Calculations on SrAgZn11 (C2/m, No. 12) with r²SCAN yield a volume-specific absorption cross-section σ_abs/V of a small sphere in H₂O (400–700 nm) of 10 μm²/μm³ and a volume-specific absorption cross-section σ_abs/V of a small sphere in H₂O (700–1350 nm) of 2.7 μm²/μm³.

Calculations on HfCo2Ni (P4/mmm, No. 123) with r²SCAN yield a volume-specific absorption cross-section σ_abs/V of a small sphere in H₂O (400–700 nm) of 9.0 μm²/μm³ and a volume-specific absorption cross-section σ_abs/V of a small sphere in H₂O (700–1350 nm) of 3.0 μm²/μm³.

Calculations on BaCu2Si (Cmcm, No. 63) with r²SCAN yield a volume-specific absorption cross-section σ_abs/V of a small sphere in H₂O (400–700 nm) of 22 μm²/μm³ and a volume-specific absorption cross-section σ_abs/V of a small sphere in H₂O (700–1350 nm) of 8.5 μm²/μm³.

Calculations on LaPt4GaAl2 (R-3m, No. 166) with r²SCAN yield a volume-specific absorption cross-section σ_abs/V of a small sphere in H₂O (400–700 nm) of 22 μm²/μm³ and a volume-specific absorption cross-section σ_abs/V of a small sphere in H₂O (700–1350 nm) of 3.6 μm²/μm³.

With r²SCAN, we obtain for Ag2Zn3Al2 (C2/m, No. 12) a volume-specific absorption cross-section σ_abs/V of a small sphere in H₂O (400–700 nm) of 9.6 μm²/μm³ and a volume-specific absorption cross-section σ_abs/V of a small sphere in H₂O (700–1350 nm) of 1.8 μm²/μm³.

Calculations on La2ScPt3Sn4 (P-4m2, No. 115) with r²SCAN yield a volume-specific absorption cross-section σ_abs/V of a small sphere in H₂O (400–700 nm) of 17 μm²/μm³ and a volume-specific absorption cross-section σ_abs/V of a small sphere in H₂O (700–1350 nm) of 6.8 μm²/μm³.

With r²SCAN, we obtain for Sr3Au8 (Immm, No. 71) a volume-specific absorption cross-section σ_abs/V of a small sphere in H₂O (400–700 nm) of 27 μm²/μm³ and a volume-specific absorption cross-section σ_abs/V of a small sphere in H₂O (700–1350 nm) of 8.0 μm²/μm³.

Calculations on Zr3O (P6_322, No. 182) with r²SCAN yield a volume-specific absorption cross-section σ_abs/V of a small sphere in H₂O (400–700 nm) of 14 μm²/μm³ and a volume-specific absorption cross-section σ_abs/V of a small sphere in H₂O (700–1350 nm) of 4.9 μm²/μm³.

With r²SCAN, we obtain for YScRuIn (P4mm, No. 99) a volume-specific absorption cross-section σ_abs/V of a small sphere in H₂O (400–700 nm) of 15 μm²/μm³ and a volume-specific absorption cross-section σ_abs/V of a small sphere in H₂O (700–1350 nm) of 4.9 μm²/μm³.

Calculations on YMgAg6 (C2/m, No. 12) with r²SCAN yield a volume-specific absorption cross-section σ_abs/V of a small sphere in H₂O (400–700 nm) of 23 μm²/μm³ and a volume-specific absorption cross-section σ_abs/V of a small sphere in H₂O (700–1350 nm) of 4.0 μm²/μm³.

With r²SCAN, we obtain for NbCo5 (Cmmm, No. 65) a volume-specific absorption cross-section σ_abs/V of a small sphere in H₂O (400–700 nm) of 7.9 μm²/μm³ and a volume-specific absorption cross-section σ_abs/V of a small sphere in H₂O (700–1350 nm) of 3.0 μm²/μm³.

Calculations on Ti2Ta2Pt (I4/mmm, No. 139) with r²SCAN yield a volume-specific absorption cross-section σ_abs/V of a small sphere in H₂O (400–700 nm) of 16 μm²/μm³ and a volume-specific absorption cross-section σ_abs/V of a small sphere in H₂O (700–1350 nm) of 3.6 μm²/μm³.

With r²SCAN, we obtain for LaMgNiIn3 (Pmma, No. 51) a volume-specific absorption cross-section σ_abs/V of a small sphere in H₂O (400–700 nm) of 13 μm²/μm³ and a volume-specific absorption cross-section σ_abs/V of a small sphere in H₂O (700–1350 nm) of 2.7 μm²/μm³.

With r²SCAN, we obtain for ScMgRh2Ga2 (P-3m1, No. 164) a volume-specific absorption cross-section σ_abs/V of a small sphere in H₂O (400–700 nm) of 16 μm²/μm³ and a volume-specific absorption cross-section σ_abs/V of a small sphere in H₂O (700–1350 nm) of 5.3 μm²/μm³.

With r²SCAN, we obtain for Ta2Al3 (Fdd2) a volume-specific absorption cross-section σ_abs/V of a small sphere in H₂O (400–700 nm) of 12 μm²/μm³ and a volume-specific absorption cross-section σ_abs/V of a small sphere in H₂O (700–1350 nm) of 5.8 μm²/μm³.

With r²SCAN, we obtain for ScMgAuSn (Pmmm, No. 47) a volume-specific absorption cross-section σ_abs/V of a small sphere in H₂O (400–700 nm) of 16 μm²/μm³ and a volume-specific absorption cross-section σ_abs/V of a small sphere in H₂O (700–1350 nm) of 6.6 μm²/μm³.